Task: estimate the DFT-r2SCAN result for SmRh3Si2 in P6/mmm (remark: metallic, and in good metals electrons carry most of the heat).
Answer: Pugh's ratio B/G 1.74, longitudinal elastic wave velocity (v<sub>l</sub>) 6.13 km/s, shear wave velocity 3.50 km/s, Debye sound velocity v<sub>D</sub> 3.89 km/s, T<sub>D</sub> 459 K and minimum lattice thermal conductivity 1.1 W/(m·K)

Q: What does DFT-r2SCAN give for LaY<sub>3</sub>B<sub>24</sub> (lanthanum yttrium boride) in P4/mmm?
A: The enthalpy of formation is -0.50 eV per atom.

Q: What does DFT-r2SCAN give for the Sc-Ni-Pd-Ga compound Sc<sub>2</sub>NiPdGa<sub>4</sub> in Amm2?
A: The color coordinate L* is 77, the a* is 0.00, the yellowness (b*) is 3 and the chroma in the CIE L*a*b* colour space is 3.

Task: estimate the r2SCAN with HSE06 band edges result for O replacing Sb in Y<sub>3</sub>Cu<sub>3</sub>Sb<sub>4</sub> (yttrium copper antimonide) in I-43d.
Answer: E<sub>ZPL</sub> (electron capture, initial charge +1) 0.32 eV, lattice relaxation energy for electron capture by the +1 charge state 0.41 eV, average phonon energy ⟨ħω⟩ for electron trapping at a defect of charge +1 5 meV, lower-bound Huang-Rhys factor for capture of an electron by the defect with charge +1 79.2 and classical barrier for nonradiative electron capture in the +1 charge state 0.00 eV

Task: estimate the r2SCAN+rVV10 result for orthorhombic CsReBrCl3 in Ama2, no. 40.
Answer: average electron effective mass 37.00 m_0

Q: What does r2SCAN+rVV10 give for Ba<sub>3</sub>As<sub>2</sub>O<sub>8</sub>(01-12) (R-3m) with a NbN(100) (Fm-3m) overlayer?
A: The shortest film–substrate distance is 2.24 angstrom and the interfacial dipole is 1.38 eV.

Q: What does HSE06 + spin-orbit coupling give for holes in 3R-WSe2 in R3m?
A: The maximum power factor per unit relaxation time (PF/τ) at 300 K is 11 ×10¹⁰ W/(m K² s), the maximum power factor per unit relaxation time (PF/τ) at 600 K is 25 ×10¹⁰ W/(m K² s) and the maximum power factor per unit relaxation time (PF/τ) at 900 K is 38 ×10¹⁰ W/(m K² s).

Task: estimate the DFT-HSE06 result for AgPt<sub>2</sub>Se<sub>4</sub> (silver platinum selenide) in P2/m.
Answer: calculated E<sub>g</sub> 0.69 eV

Q: What does r2SCANh give for MgAl<sub>2</sub>SnO<sub>6</sub> (magnesium aluminum tin oxide) in P-3m1 (under an applied pressure of 4.5 GPa)?
A: The photon energy at which the absorption coefficient reaches 10 μm⁻¹ is 6.343 eV, the 589 nm reflectivity is 7.948 %, the index of refraction n for 589 nm light is 1.783, the k at 589 nm is 0.048, the index of refraction n for 193 nm light is 1.957 and the k at 193 nm is 0.164.

Q: What does r2SCAN with HSE06 band edges give for Ca on Ge's site in Ca5Ge3O11 in P-1 (site 2i at 0.45 0.43 0.27) (remark: further charges may be stable)?
A: The E<sub>ZPL</sub> (electron capture, initial charge -1) is 2.41 eV, the lattice relaxation energy for electron capture by the -1 charge state is 1.31 eV, the average phonon energy ⟨ħω⟩ for electron trapping at a defect of charge -1 is 51 meV, the lower-bound Huang-Rhys factor for capture of an electron by the defect with charge -1 is 25.5, the classical barrier for nonradiative electron capture in the -1 charge state is 0.23 eV and the PL band maximum ħω_max for radiative capture of a CBM electron in charge state -1 is 1.10 eV.

Q: What does DFT-r2SCAN give for HfRu<sub>2</sub>IrB (hafnium ruthenium iridium boride) in P4/mmm?
A: The magnitude of the Ru quadrupole coupling constant is 57.6 MHz and the asymmetry parameter η of the B EFG tensor is 0.00.

Task: estimate the DFT-r2SCAN result for Sm<sub>3</sub>GaC (samarium gallium carbide) in Pm-3m.
Answer: reflectance at a wavelength of 450 nm 55 %, reflectance at a wavelength of 550 nm 48 %, reflectance at a wavelength of 633 nm 50 % and reflectance at a wavelength of 650 nm 50 %